Simulation summary

[r2SCAN meta-GGA] GdHg₃ [P6₃/mmc]: bulk elastic modulus = 67 GPa
[r2SCAN meta-GGA] PdPtCu₆ [P4/mmm]: interband part of Im ε(ω) at a photon energy of 0.5 eV = 14, interband part of Im ε(ω) at a photon energy of 0.75 eV = 12, interband part of Im ε(ω) at a photon energy of 1 eV = 22, interband part of Im ε(ω) at a photon energy of 1.25 eV = 27, interband part of Im ε(ω) at a photon energy of 1.5 eV = 25, interband part of Im ε(ω) at a photon energy of 2 eV = 16
[DFT-LDA] AlGaSnI₆ [R3], uniaxial strain ∥ [1-100]: +1%: frequency of the lowest Γ-point optical mode (negative values denote imaginary frequencies) = 29.57 1/cm
[r²SCAN+rVV10] Ho2MgSe4 [Fd-3m]: Ho phonon band center = 103 1/cm, Mg phonon band center = 229 1/cm, Se phonon band center = 140 1/cm
[vdW-DF2] IrGe [Pnma]: bulk elastic modulus = 113 GPa
[r2SCAN meta-GGA] TlBiHgF₆ [P-31c]: average volume of thallium atoms by Bader partitioning = 32.6 Å^3, average volume of bismuth atoms by Bader partitioning = 18.4 Å^3, average volume of mercury atoms by Bader partitioning = 19.5 Å^3, average volume of fluorine atoms by Bader partitioning = 17.9 Å^3
[HSE06 hybrid DFT] Na₂H₂ClF₃ [Pm], (001) plane strained biaxially by +4.5%, remaining dimensions unchanged: calculated E_gap = 6.16 eV
[r²SCAN+U] Ba₃Zr₂MoO₉ [C2/m]: magnetic moment = 0.00 μ_B/atom